| Formula | Space group | Theory | Result |
|---|---|---|---|
| La6ZnInC2 | P4/mmm | SevenNet-l3i5 (machine-learned potential) | volume of the conventional unit cell (Z = 1) 286.8 Å³ |
| Ba2Pb(AsO4)2 | R-3m | DFT (r2SCAN) | volume of the conventional unit cell (hexagonal axes, Z = 3) 600.6 Å³ |
| ScInGa2 | P4/mmm | DFT (r2SCAN) | volume of the conventional unit cell 75.56 Å³; number of atoms in the cell 4 |
| CdZn3Se2Te2 | Cm | DFT (r2SCAN) | volume of the conventional unit cell 434.2 Å³; number of formula units Z 2 |
| C3H5N9 | P-1 | rVV10 | volume of the conventional unit cell 329.6 Å³; number of formula units Z 2 |
| SbBN2 | P-3m1 | DFT (LDA) | volume of the conventional unit cell 106.4 Å³; number of atoms in the cell 8; volume per atom 13.29 Å³ |
| TaPt3 | P21/m | HSEsol | volume of the conventional unit cell (16 atoms) 242.6 Å³ |
| Fe10CoPd | P-1 | PET-OMat-S (machine-learned potential) | volume of the conventional unit cell (Z = 1) 144.0 Å³; volume per atom 12.00 Å³ |